Calculated properties

According to r2SCAN+rVV10, triclinic C26H26F6N8O6Si in P-1, no. 2 has a unit cell volume (Z = 1) of 678.2 Å³ and a volume per atom of 9.290 Å³. According to DFT (r2SCAN), monoclinic barium silver gold oxide Ba2AgAuO4 in C2/m, no. 12 has a unit cell volume of 287.4 Å³ and a number of atoms in the cell of 16. At the DFT (r2SCAN) level, hexagonal barium chromium nitride Ba3CrN3 in P63/m, no. 176 shows a unit cell volume of 328.7 Å³ and a number of formula units Z of 2. At the PET-OMat-S (machine-learned potential) level, orthorhombic CdHg4Se3Te2 in Imm2, no. 44 shows a unit cell volume of 661.4 Å³, a number of formula units Z of 2 and a volume per atom of 33.07 Å³. At the PET-OMat-S (machine-learned potential) level, monoclinic ordered Ta0.5Nb0.5Al3 in C2/m, no. 12 shows a unit cell volume of 256.2 Å³, a number of atoms in the cell of 16 and a volume per atom of 16.01 Å³. At the MACE-MPA-0 (machine-learned potential) level, orthorhombic intermetallic Ni4PdAg3 in Fmmm, no. 69 shows a unit cell volume (32 atoms) of 451.8 Å³ and a volume per atom of 14.12 Å³. At the r2SCAN+rVV10 level, hexagonal scandium bismuth telluride Sc3Bi2Te in P-62m, no. 189 shows a unit cell volume (12 atoms) of 320.2 Å³. At the rigid-ion Morse (force field) level, ilmenite-type MnGeO3 in R-3 shows a unit cell volume (hexagonal axes) of 316.0 Å³ and a number of atoms in the cell of 30. At the DFT (PBEsol) level, orthorhombic ordered Na0.5Li0.5CuO in Immm, no. 71 shows a unit cell volume (24 atoms) of 319.0 Å³. At the PET-OMat-S (machine-learned potential) level, Na4Mn4PAs3 in Pmm2 shows a unit cell volume of 216.7 Å³, a number of atoms in the cell of 12 and a volume per atom of 18.06 Å³. At the DFT (r2SCAN) level, rhombohedral Gd2CSe in R-3m, no. 166 shows a unit cell volume (hexagonal axes, 12 atoms) of 251.3 Å³. At the DFT (r2SCAN) level, ZrRu2O5 in P21/c shows a unit cell volume of 701.4 Å³, a number of formula units Z of 8 and a volume per atom of 10.96 Å³.